{"formula": "ZrCoSi", "sg": "Pnma", "case": "neutral V_Co, Co-rich", "xc": "r²SCAN", "unrelaxed E_form [eV]": 2.04, "total magnetic moment change ΔM [μ_B]": -1.4}
{"formula": "Mo3Pd2N", "sg": "P4132", "case": "neutral V_N, N-rich", "xc": "r²SCAN", "unrelaxed E_form [eV]": 2.92, "total magnetic moment change ΔM [μ_B]": 0.0}
{"formula": "Ba3N", "sg": "P63/mcm", "case": "neutral N vacancy, N-rich", "xc": "r2SCAN+rVV10", "unrelaxed E_form [eV]": 2.90}
{"formula": "CaNi2As2", "sg": "I4/mmm", "case": "neutral V_As, As-rich", "xc": "r²SCAN", "unrelaxed E_form [eV]": 2.72, "total magnetic moment change ΔM [μ_B]": 0.0}
{"formula": "CaGd4O7", "sg": "P-1", "case": "neutral V_O, site 2i at 0.44 0.02 0.72, O-rich", "xc": "r²SCAN", "unrelaxed E_form [eV]": 6.63, "total magnetic moment change ΔM [μ_B]": 0.0}
{"formula": "platinum pyrophosphate (PtP2O7)", "sg": "P21/c", "case": "neutral V_O, site 4e at 0.28 0.6 0.6, O-rich", "xc": "r²SCAN", "unrelaxed E_form [eV]": 4.25, "total magnetic moment change ΔM [μ_B]": 0.0}
{"formula": "Zr3Zn3C", "sg": "Fd-3m", "case": "neutral V_C, C-rich", "xc": "r²SCAN", "unrelaxed E_form [eV]": 2.58, "total magnetic moment change ΔM [μ_B]": 0.0}
{"formula": "Ba3BPS7", "sg": "Pnma", "case": "neutral V_B, B-rich", "xc": "r2SCAN+rVV10", "unrelaxed E_form [eV]": 4.70, "total magnetic moment change ΔM [μ_B]": 1}
{"formula": "ScHf3C2S2", "sg": "P3m1", "case": "neutral V_Sc, Sc-rich", "xc": "r²SCAN", "unrelaxed E_form [eV]": 5.08, "total magnetic moment change ΔM [μ_B]": 0.0}
{"formula": "Cu3MgFe2O8", "sg": "R-3m", "case": "neutral Cu vacancy, Cu-rich", "xc": "r2SCAN+U", "unrelaxed E_form [eV]": 3.92, "total magnetic moment change ΔM [μ_B]": -1}
{"formula": "Ca2CuFeO3S", "sg": "P4/nmm", "case": "neutral V_Fe, Fe-rich", "xc": "r²SCAN", "unrelaxed E_form [eV]": 6.42}
{"formula": "Ba2LaSbO6", "sg": "C2/m", "case": "neutral V_Ba, Ba-rich", "xc": "r²SCAN", "unrelaxed E_form [eV]": 10.34, "total magnetic moment change ΔM [μ_B]": 2}